Calculated properties

Cl1 La1 Se1 (space group No. 62), (001) slab, terminated by Se over La, from the bulk band edges / r²SCAN+rVV10 / surface ionization energy 5.37 eV